Simulation summary

Crystal & Symmetry & Case & Functional & Remark & Result \\
\hline
Y$_{3}$ScO$_{6}$ & Ia$\bar{3}$ & missing O atom & DD-RSH-CAM & - & (-1/-2) thermodynamic transition level above the valence band edge 6.51 eV; (-1/-2) thermodynamic transition level below the conduction band edge 0.21 eV \\
delafossite AgScO2 & R-3m & N on O's site & r2SCAN with HSE06 band edges & - & (+1/0) thermodynamic transition level above the valence band edge 0.53 eV; (+1/0) thermodynamic transition level below the conduction band edge 2.98 eV; (0/-1) thermodynamic transition level above the valence band edge 1.15 eV; (0/-1) thermodynamic transition level below the conduction band edge 2.36 eV \\
SrIn2Se4 & Fddd & Se on In's site, site 32h at 0.09 0.0 0.95 & HSE06 & - & (+3/+2) thermodynamic transition level above the valence band edge 0.26 eV; (+3/+2) thermodynamic transition level below the conduction band edge 2.29 eV; (+2/+1) thermodynamic transition level above the valence band edge 0.28 eV; (+2/+1) thermodynamic transition level below the conduction band edge 2.27 eV; (+1/0) thermodynamic transition level above the valence band edge 1.08 eV; (+1/0) thermodynamic transition level below the conduction band edge 1.47 eV \\
Ba$_{4}$Zr$_{3}$O$_{10}$ & I4/mmm & Zr on the Ba site, 4e site (0, 0, 0.3) & r2SCAN with HSE06 band edges & further charges may be stable & (+2/0) thermodynamic transition level above the valence band edge 4.56 eV \\
Ba$_{2}$SiSe$_{4}$ & P2$_{1}$/m & interstitial Se & HSE06 & - & (+2/+1) thermodynamic transition level above the valence band edge 0.26 eV; (+2/+1) thermodynamic transition level below the conduction band edge 2.99 eV; (+1/0) thermodynamic transition level above the valence band edge 0.41 eV; (+1/0) thermodynamic transition level below the conduction band edge 2.84 eV; (0/-2) thermodynamic transition level above the valence band edge 2.40 eV; (0/-2) thermodynamic transition level below the conduction band edge 0.85 eV \\
AgCd$_{2}$AlO$_{4}$ & I$\bar{4}$2m & missing O atom & r2SCAN with HSE06 band edges & further charges may be stable & (+2/0) thermodynamic transition level above the valence band edge 0.79 eV; (+2/0) thermodynamic transition level below the conduction band edge 0.57 eV \\
Hg2P2Se6 & C2/c & Sb on Se's site, site 8f at 0.13 0.2 0.61 & r2SCAN+rVV10 with HSE06 band edges & further charges may be stable & (+3/+1) thermodynamic transition level above the valence band edge 0.46 eV; (+3/+1) thermodynamic transition level below the conduction band edge 1.43 eV; (+1/-1) thermodynamic transition level above the valence band edge 0.85 eV; (+1/-1) thermodynamic transition level below the conduction band edge 1.05 eV \\
RbLaW$_{2}$O$_{8}$ & C2/m & missing W atom, Wyckoff site 4i, x = 0.3, y = 0, z = 0.07 & HSE06 & - & (-3/-6) thermodynamic transition level above the valence band edge 4.16 eV; (-3/-6) thermodynamic transition level below the conduction band edge 1.04 eV \\
FeSi$_{4}$As$_{4}$ & P1 & H interstitial defect & r2SCAN with HSE06 band edges & - & (+1/-1) thermodynamic transition level above the valence band edge 1.46 eV; (+1/-1) thermodynamic transition level below the conduction band edge 0.29 eV \\
BeGeN$_{2}$ & Pna2$_{1}$ & Ge on the Be site & HSE06 & further charges may be stable & (+2/0) thermodynamic transition level above the valence band edge 3.79 eV; (+2/0) thermodynamic transition level below the conduction band edge 1.23 eV \\
wurtzite GaN & P63mc & C on N's site next to interstitial F & HSE06 & C_N–F_i(+1) can rearrange into a lower defect; the host may rearrange around C_N–F_i(+1); C_N–F_i can rearrange into a lower defect & (+1/0) thermodynamic transition level above the valence band edge 0.82 eV; (+1/0) thermodynamic transition level below the conduction band edge 2.38 eV \\
ordered Sc$_{0.125}$Al$_{0.875}$N & Cm & missing N atom, on the 2a site, fractional coordinates 0.76, 0, 0.65 & DD-RSH-CAM & further charges may be stable & (+3/+2) thermodynamic transition level above the valence band edge 1.28 eV; (+3/+2) thermodynamic transition level below the conduction band edge 4.78 eV; (+2/+1) thermodynamic transition level above the valence band edge 1.90 eV; (+2/+1) thermodynamic transition level below the conduction band edge 4.16 eV; (+1/0) thermodynamic transition level above the valence band edge 4.21 eV; (+1/0) thermodynamic transition level below the conduction band edge 1.85 eV \\
GeO & Pca21 & N on O's site & r2SCAN+rVV10 with HSE06 band edges & further charges may be stable & (0/-1) thermodynamic transition level above the valence band edge 0.61 eV; (0/-1) thermodynamic transition level below the conduction band edge 2.10 eV \\
PbVSbO$_{6}$ & P312 & missing Pb atom & HSE06 & The perfect crystal gains by a distortion that a defect or a carrier set off in another calculation, so it is probably unstable at 0 K, and these numbers are for the undistorted form & (+2/-2) thermodynamic transition level above the valence band edge 0.30 eV; (+2/-2) thermodynamic transition level below the conduction band edge 1.31 eV \\
Ag2MgSnS4 & I-4 & Mg on Ag's site, site 2a at 0 0 0 & HSE06 & further charges may be stable & (+1/0) thermodynamic transition level above the valence band edge 1.89 eV; (+1/0) thermodynamic transition level below the conduction band edge 0.04 eV \\
3R-LaCuO$_{2}$ & - & interstitial O & r2SCAN with HSE06 band edges & further charges may be stable & (0/-1) thermodynamic transition level above the valence band edge 2.05 eV; (0/-1) thermodynamic transition level below the conduction band edge 1.82 eV; (-1/-2) thermodynamic transition level above the valence band edge 2.58 eV; (-1/-2) thermodynamic transition level below the conduction band edge 1.29 eV \\